First-principles data

Formula; Symmetry; Theory; Remark; Magnetic moment [μB/formula unit]
Sc2SnSe4; Pnma; r2SCAN+rVV10; -; 0.00
triclinic Pr₁₀Si₆O₂₀(CN₂)N₄; P1, no. 1; DFT-r2SCAN; 4f moments left out; 0.00
tetragonal HfVO₄; I4̄m2, no. 119; DFT (LDA); another spin order may be lower; 0.94
FeRhGa2; I4/mmm; DFT-r2SCAN; -; 0.00
rhombohedral GdMg₃Ni₈; R3m, no. 160; DFT-r2SCAN; -; 5.2
trigonal Na₃YbF₆; P3̄1c, no. 163; DFT-r2SCAN; -; 1.0
rhombohedral potassium metaarsenate; R3̄, no. 148; DFT-r2SCAN; -; 0.00
rhombohedral Y₂MnFe₃; R3̄m, no. 166; DFT-r2SCAN; -; 0.00
orthorhombic Na₃AlP₂; Ibam, no. 72; HSEsol; -; 0.00
Fe3ZnCd2; P4/mmm; r2SCAN+SOC; another spin order may be lower; 7.97
LuFeO3; R-3c; LAK; another spin order may be lower; 5.00
BePN2; C2/m; DFT-r2SCAN; -; 0.00
hexagonal BaCa₂Cu₆Zn₉; P6/mmm, no. 191; DFT-r2SCAN; -; 0.00
hexagonal Re₂C; P6₃/mmc, no. 194; DFT-r2SCAN; -; 0.00
Mg6VO8; Fm-3m; r2SCANh; -; 0.00
KYSiS4; P21; r2SCAN+rVV10; -; 0.00